formula, space group, system, measured, theory, remark, result
C6H16Br6N4O4Re, No. 2, -, -, r²SCAN+rVV10, -, N_v at 300 K 2.9e+20 cm^-3; energy separation to the next valence band of the same spin 0.04 eV; energy separation between the spin-up and spin-down valence-band maxima 0.59 eV
Mg2VO2(BO3), Pbam, -, -, r²SCAN+U and HSE06, -, ε_s 9.0
ErMgTl, P-62m, "gap: HSE06, wavelength: 365, period: 40, width: 12, height: 150", -, "Meep, on r²SCAN", -, WGP extinction ratio at 365 nm 30.7 dB; WGP transmittance at 365 nm 81 %
Cs2ZnSe2, No. 72, -, -, r²SCAN + spin-orbit coupling, -, hole-band spin splitting 0.00 meV; valence-band spin-splitting constant 0.00 eV Å; conduction-band spin splitting 0.00 meV; conduction band spin splitting parameter α_c 0.00 eV Å
Tl3TcF7, No. 8, -, -, r²SCAN+rVV10, -, enthalpy of formation -2.23 eV per atom
B2 strontium oxide, -, -, "SrO (Fm-3m): electron mass = 0.77 m_e (polaron, Hall mobility)", GGA-PBEsol, -, electron effective mass 0.49 m_e
HfSnS4, No. 156, +4.5% axial strain along [1-100] at fixed cross-section, -, rVV10, -, lowest optical phonon frequency at Γ (imaginary shown as negative) 19.17 cm^-1
Hg2SnSiAs4, No. 82, -, -, r²SCAN+rVV10, -, electric field gradient (EFG) V_zz at tin nuclei -1.04 ×10²¹ V/m²; EFG asymmetry (Sn) 0.00; electric field gradient (EFG) V_zz at silicon nuclei 0.07 ×10²¹ V/m²; EFG asymmetry (Si) 0.00; electric field gradient (EFG) V_zz at arsenic nuclei -9.72 ×10²¹ V/m²; EFG asymmetry (As) 0.82
AgMg2InS4, Cm, -, -, r²SCAN, -, position of the strongest infrared absorption band 283 cm^-1; IR intensity of the most intense mode 431 km/mol; sum of IR intensities 2565 km/mol; highest polar LO phonon frequency 407 cm^-1
K2Pt2In, No. 164, -, -, r²SCAN+rVV10, with spin-orbit coupling, formation energy ΔE_cp relative to the most competing phases 94 meV per atom
MgIrAgZn, No. 216, -, -, r²SCAN, -, elastic stiffness C11 137 GPa; elastic stiffness C12 135 GPa; elastic stiffness C44 83.2 GPa
BiSb3S6, No. 11, -, -, r²SCAN and r²SCAN+rVV10, -, ε_inf 11.6; lattice contribution to the permittivity ε_latt 83.5; refractive index n 3.41; birefringence 0.692; normal-incidence reflectance below the band gap 0.298; electronic polarizability 46.4 Å³ per formula unit
Ag2SiS3, P21/c, "+3% biaxial strain in the (001) plane, other dimensions held", -, r²SCAN, -, electron effective mass 0.27 m_e
Ba2Ca2P2S, No. 139, -, -, HSE06, -, theoretical smallest valence-to-conduction band separation at the same k-point 1.19 eV; theoretical E_g (with SOC) 1.13 eV
ScTiPt2, No. 2, -, -, r²SCAN, -, largest atom-resolved magnetic moment 0.48 μB; saturation magnetization 0.00 T; absolute spin polarisation at the Fermi level 0.00 %; magnetic energy difference ΔE = E_other − E_FM (lowest-energy other order) -9 meV per magnetic atom
Sr3La3P3TeSe2, No. 8, -, -, r²SCAN, -, calculated density 4.791 g/cm³; mean nearest-neighbour (NN) spacing 3.029 Å; unit-cell parameter a 7.629 Å; b lattice parameter 13.21 Å; length of lattice vector c 7.709 Å; β angle of the conventional unit cell 109.3 °
CaAlO(BO3), No. 37, -, -, r²SCAN, -, G-modulus 29.7 GPa; Young's modulus 80.6 GPa; ν 0.36; calculated density 2.61 g/cm³; bulk modulus 93.4 GPa; A^U 1.6
Mg2TeSe, No. 156, selenium-site fluorine, -, HSE06, -, (+1/-1) defect level above the top of the valence band 2.31 eV; (+1/-1) defect level below the bottom of the conduction band 0.35 eV
HgCd3S4, No. 215, sulfur interstitial, -, HSE06, -, (+2/+1) defect level above the top of the valence band 0.46 eV; (+2/+1) defect level below the bottom of the conduction band 1.20 eV; (+1/0) defect level above the top of the valence band 0.60 eV; (+1/0) defect level below the bottom of the conduction band 1.06 eV
La2Bi4O9, C2, -, -, r²SCAN + spin-orbit coupling, -, thermoelectric power of the undoped crystal along its lowest-resistivity direction at 900 K -69 μV/K; Seebeck coefficient S of the undoped material at 900 K along the axis of second-highest conductivity -939 μV/K; undoped Seebeck coefficient along the third-best conducting direction at 900 K -1110 μV/K
CoZn2Si, P63/mmc, -, -, r²SCAN, -, mean Bader atomic volume of cobalt 13.3 Å³; mean Bader atomic volume of zinc 12.3 Å³; mean Bader atomic volume of silicon 13.9 Å³
TeSe2, No. 5, -, -, rVV10, doubtful: it relaxed to a cell whose proportions differ from the given one's by over 8%, lowest optical phonon frequency at Γ (imaginary shown as negative) 100.2 cm^-1
aluminum tetraoxycarbide, No. 36, -, "Al4CO4 (orthorhombic): refractive index = 1.985 (at 589 nm, least principal value)", HSE06, -, photon energy at which the absorption coefficient reaches 10 μm⁻¹ 6.300 eV; R at 589 nm 7.223 %; 589 nm refractive index 1.735; extinction coefficient at 589 nm 0.000; 193 nm refractive index 2.099; extinction coefficient at 193 nm 0.160
Ni6CuAgAl4, No. 139, -, -, GGA-PBEsol, -, mean atomic volume 11.9 Å³ per atom